We ran r²SCAN+rVV10 on H8N2IBr (#99) and found that its unit cell volume (Z = 1) is 145.8 Å³ and its volume per atom is 12.15 Å³.
We ran mBEEF on K2CaSnO4 (#10) and found that its volume of the conventional unit cell (Z = 1) is 122.4 Å³.
We ran DFT-PBE on rock-salt RbBr (Fm-3m) and found that its unit cell volume is 346.2 Å³ and its number of formula units Z is 4.
We ran DFT (LDA) on L12 MnPt3 and found that its cell volume is 56.55 Å³, its number of formula units Z is 1 and its volume per atom is 14.14 Å³.
We ran DFT (r2SCAN) on Hf2NbBi (#123) and found that its unit cell volume is 85.82 Å³ and its number of formula units Z is 1.
When SrYAu2Ga2 (P-3m1) is calculated with DFT-PBEsol, the cell volume V is 133.4 Å³ and the number of formula units Z is 1.
We ran DFT-PBEsol on Fr2AsP2 (#69) and found that its conventional cell volume (Z = 8) is 1497 Å³.
We ran PBEsol, at 300 K with vibrations, on the crystal relaxed again in that on alpha-tungsten and found that its unit cell volume is 31.52 Å³ and its number of atoms in the cell is 2.
When YSc5N6 (#12) is calculated with DFT (r2SCAN), the cell volume V is 286.6 Å³ and the number of formula units Z is 2.
We ran DFT (LDA) on La3Tl (#223) and found that its unit cell volume is 243.5 Å³, its number of atoms in the cell is 8 and its volume per atom is 30.44 Å³.
We ran DFT (r2SCAN) on potassium cuprate(III) (#63) and found that its cell volume V is 276.3 Å³, its number of formula units Z is 4 and its volume per atom is 17.27 Å³.
When Sr3Cu8Sn4 (#186) is calculated with DFT (r2SCAN), the unit cell volume is 588.6 Å³, the number of atoms in the cell is 30 and the volume per atom is 19.62 Å³.
We ran DFT-PBEsol on Ti3Nb2Cr3N8 (#6) and found that its volume of the unit cell (Z = 1) is 148.5 Å³.
When antifluorite diberyllium boride is calculated with RPBE, the volume of the conventional unit cell (Z = 4) is 97.56 Å³.
We ran MACE-MPA-0 (machine-learned potential) on hexagonal diamond silicon and found that its volume of the conventional unit cell (4 atoms) is 82.25 Å³.
When galena (lead(II) sulfide) is calculated with optB86b-vdW, the cell volume V is 211.3 Å³ and the number of formula units Z is 4.
We ran PET-OMat-S (machine-learned potential) on strontium trisulfide (#113) and found that its cell volume V (8 atoms) is 182.9 Å³.
We ran r²SCAN+rVV10 on CaPd4Al8 (#139) and found that its volume of the unit cell is 417.0 Å³, its number of atoms in the cell is 26 and its volume per atom is 16.04 Å³.
We ran MACE-MPA-0 (machine-learned potential) on ramsdellite MnO2 (Pnma) and found that its unit cell volume (12 atoms) is 128.6 Å³.
When Hf2Zr4B3C (#5) is calculated with DFT-PBEsol, the conventional cell volume (Z = 2) is 321.8 Å³.
We ran PET-MAD-S 1.6 (machine-learned potential) on BaCu2TiS3Se (P1) and found that its unit-cell volume (Z = 1) is 187.0 Å³.
When Ba2Ta5O9 (#123) is calculated with DFT (r2SCAN), the unit-cell volume (16 atoms) is 212.3 Å³.
We ran DFT (r2SCAN) on Hf3FeRh2 (#123) and found that its unit cell volume is 99.95 Å³ and its number of atoms in the cell is 6.
We ran r²SCAN+rVV10 on Ti5CuNi2 (#123) and found that its volume of the conventional unit cell (16 atoms) is 226.2 Å³.
When Mg4Pd5Sn6 (R3m) is calculated with DFT (r2SCAN), the volume of the unit cell (hexagonal axes, Z = 3) is 951.7 Å³ and the volume per atom is 21.15 Å³.
When Sr2AgAu4Sb3 (#115) is calculated with r²SCAN+SOC, the unit cell volume (10 atoms) is 247.0 Å³.
When HfTi3Si2Ge2 (#25) is calculated with PET-OMAD-S (machine-learned potential), the volume of the unit cell is 125.7 Å³ and the number of formula units Z is 1.
When CuPt-ordered Ga2AsSb is calculated with DFT-PBE, the volume of the conventional unit cell (hexagonal axes, 12 atoms) is 323.6 Å³.
We ran DFT (r2SCAN) on Hf6CrMn3Ga2N2 (#74) and found that its volume of the conventional unit cell (Z = 4) is 860.7 Å³.
When MoSeTe (#186) is calculated with DFT (LDA), the unit cell volume (Z = 2) is 130.3 Å³.
When A15 Mo3Re is calculated with DFT-PBEsol, the unit-cell volume (Z = 2) is 122.5 Å³.
We ran DFT (r2SCAN) on Y3ThN4 (#221) and found that its volume of the conventional unit cell (Z = 1) is 123.4 Å³.